Simulation summary

At the r2SCAN+rVV10 level, CsTi3Bi5 in P6/mmm shows a mean Bader charge (Cs) of 0.74 e, a mean Bader charge (Ti) of 0.93 e and a mean Bader charge (Bi) of -0.70 e. At the r2SCAN meta-GGA level, Co4Si in I4/m shows a field gradient Vzz (Co) of 1.11 ×10²¹ V/m², a field gradient's asymmetry (Co) of 0.28, a quadrupole coupling size (Co) of 11.3 MHz, a highest NQR line (Co) of 2.40 MHz, a field gradient Vzz (Si) of 0.49 ×10²¹ V/m² and a field gradient's asymmetry (Si) of 0.00. At the r2SCAN meta-GGA level, TiNb2AlB8 in P6/mmm shows an interband ε2 (0.5 eV) of 48, an interband ε2 (0.75 eV) of 27, an interband ε2 (1 eV) of 28, an interband ε2 (1.25 eV) of 29, an interband ε2 (1.5 eV) of 24 and an interband ε2 (2 eV) of 23. According to r2SCAN+rVV10, C13H10Cl2N2PdS in P-1 has a formation energy of 0.00 eV per atom. At the r2SCAN meta-GGA level, Ca2PtGaO6 in P21/c shows a volume of 11.2 Å³ per atom. At the r2SCAN+U level, NiPtO4 in Cmmm (at 300 K) shows a median speed (heat carriers along the worst direction) of 2.1 km/s and a median lifetime (heat carriers along the worst direction) of 21 ps. At the r2SCAN meta-GGA level, ZrTi2GeO8 in Pmmm shows a mean distance from Ti to its 6 nearest neighbours of 1.971 Å. According to r2SCAN meta-GGA, Au4AgSn3 in Pmm2 (+1% uniaxial strain along [001]) has a density of states within about 0.2 eV of the Fermi level of 0.370 states/eV per atom, an energy relative to the unstrained cell of 0.184 meV/atom and a uniaxial stress, positive in tension of 0.202 GPa.